Computed values

amorphous In66Sn20Mg14 oxide by r2SCAN+rVV10 (remark: a learned potential made the glass; this method failed its lab check; its conductivities tend to be low) -> Allen-Feldman thermal conductivity (600 K) 0.908 W/(m K)
trigonal Zn₂Al₂S₂Se₃ [No. 164] by r2SCAN+D3(BJ) -> density 4.281 g/cm³, mean distance to the nearest neighbour 2.352 Å, lattice constant a 3.751 Å, lattice constant c 15.46 Å, mean distance from the Zn site to its 6 nearest neighbours 2.580 Å